Calculated properties

formula, symmetry, system, functional, remark, defect formation energy with E_F halfway between the VBM and CBM [eV]
CdIn₄As₄Se, R3m, "F_Se defect, at the defect's most favorable μ limit", r²SCAN+rVV10 with HSE06 band edges, further charges may be stable, 0.86
Ba₂Ge₂Te₅, Pna2₁, "F_Te defect, 4a site, fractional coordinates 0.08, 0.7, 0.55, growth limit where the defect forms most readily", r²SCAN+rVV10 with HSE06 band edges, -, 1.33
GeS (germanium monosulfide), P2₁/m, "V_S defect, at the defect's most favorable μ limit", r²SCAN+rVV10 with HSE06 band edges, "further charges may be stable; The perfect crystal gains by a distortion that a defect or a carrier set off in another calculation, so it is probably unstable at 0 K, and these numbers are for the undistorted form", 1.32
LaGaOS₂, Pbcm, "V_O defect, at the defect's most favorable μ limit", r²SCAN with HSE06 band edges, further charges may be stable, 1.16
Zr₂Pt₂GaBi, I4̄2d, "V_Ga defect, at the defect's most favorable μ limit", r²SCAN with HSE06 band edges, further charges may be stable, 3.17
Mg₂CdZnO₄, I4̄2m, "N_O defect, at the defect's most favorable μ limit", r²SCAN with HSE06 band edges, -, 3.69
stannite-type silver zinc tin sulfide, -, "Zn_Ag defect, at the defect's most favorable μ limit", r²SCAN with HSE06 band edges, further charges may be stable, 0.38
HfO2, Pca21, "Br on O's site, site 4a at 0.13 0.43 0.36, in the growth that favours it most", r²SCAN with HSE06 band edges, further charges may be stable, 2.55
BaSn₂O₂(OH)₂, P2₁/m, "F_O defect, 4f position, fractional coordinates 0.15, 0.5, 0.72, host decomposition products as atomic reservoirs", r²SCAN+rVV10 with HSE06 band edges, -, 0.86
β-tin tetraborate, -, "C_O defect, Wyckoff site 4b, x = 0.22, y = 0.87, z = 0.27, growth conditions minimizing the defect formation energy", r²SCAN with HSE06 band edges, further charges may be stable, 3.42
In2GeSe, I-42d, "Se on Ge's site, in the growth that favours it most", r²SCAN+rVV10 with HSE06 band edges, further charges may be stable, -0.28
rock salt magnesium selenide, -, "Sc_Mg defect, at the defect's most favorable μ limit", r²SCAN with HSE06 band edges, further charges may be stable, -0.75